Computed values

formula, symmetry, case, method, result
Ag₂AlBO₄, No. 82, -, r²SCAN, max. phonon frequency 997 cm-1; highest zone-centre LO frequency 997 cm-1; average phonon frequency ⟨ω⟩ 425 cm-1; TD derived from the average phonon frequency 815 K; width of the largest phonon bandgap 124 cm-1; energy of zero-point lattice vibrations 79.0 meV per atom
La₂CoHfO₆, No. 14, at 300 K, r2SCAN+U, 100 × F_cubic/F_harmonic at classical thermal displacements 15; 100 × τ_4ph⁻¹/τ_total⁻¹ for heat-carrying modes 6; Wigner coherence term as a percentage of total κL 11
In0.375Ga0.625As0.3125P0.6875/GaAs on GaAs(110), -, -, HSE06 + spin-orbit coupling, conduction band lineup (second layer measured from the first layer) -0.079 eV; valence band lineup (first layer measured from the second layer) -0.246 eV; computed Eg(first layer) 1.629 eV; computed Eg(second layer) 1.304 eV
Li₂GeSe₃, No. 44, -, r2SCAN+rVV10, bulk modulus B0 34 GPa
PbNiPdO₄, No. 74, -, r2SCAN+U shifted to the HSE06 gap, computed E_onset − Eg 0.13 eV; direct absorption edge (α = 10 μm⁻¹) 1.10 eV; direct absorption coefficient at 589 nm 29 per μm; ideal PCE at 0.5 μm absorber thickness (direct transitions only) 27.5 %
Cs₄Mg₂Cd₂Sb₃As, No. 42, at 2 GPa, r²SCAN, longest Sb–neighbour distance in the first coordination sphere 2.936 Å; relative volume change -7.638 %
Ho₅Th₃Ir₂Al₂, No. 216, -, r²SCAN, mean E_vac for a set of vacancies 1.58 eV
SrRuB, No. 129, 99Ru Mössbauer spectroscopy, r2SCAN+rVV10, ruthenium isomer shift referenced to metallic ruthenium -0.11 mm/s; nuclear quadrupole coupling constant of ruthenium 1.30 mm/s; main component Vzz of the EFG tensor at Ru 16.8 ×10²¹ V/m²; ruthenium electric field gradient (EFG) asymmetry parameter 0.00
CaRh3P2, C2/m, -, r²SCAN, ε2 at 0.5 eV excluding the intraband (Drude) term 37; ε2 at 0.75 eV excluding the intraband (Drude) term 38; ε2 at 1 eV excluding the intraband (Drude) term 34; ε2 at 1.25 eV excluding the intraband (Drude) term 29; ε2 at 1.5 eV excluding the intraband (Drude) term 28; ε2 at 2 eV excluding the intraband (Drude) term 21
BaCo(AsO₄)₂, No. 148, -, r2SCAN + spin-orbit coupling, orbital magnetic moment of cobalt with spins along [−0.07 1 −0.05] 0.042 Bohr magnetons; Co orbital magnetic moment (spin quantization axis along [3 2̄ 3̄]) 0.017 Bohr magnetons
SrZnO, No. 129, -, r²SCAN, D_calc 5.50 g cm⁻³; decomposition energy (negative if stable) 92 meV per atom; cohesion energy 3.94 eV per atom; density of states at the Fermi energy 0.10 per eV per atom
GaAl5O9, P-3, -, HSE, computed minimum vertical gap between the valence and conduction bands 7.13 eV